Computed values

Mg8Zn3GaSe12 in Cm, No. 8; HSEsol; unit cell volume: 2394 Å³; number of formula units Z: 4
In3P2As in Pmn2_1, No. 31; DFT (LDA); unit cell volume (Z = 2): 305.6 Å³
RbBaCrO4 in Pnma; r2SCAN+U; unit cell volume: 483.3 Å³; number of formula units Z: 4
MgInAlO4 in C2/m, No. 12; DFT (r2SCAN); unit cell volume: 311.1 Å³; number of formula units Z: 4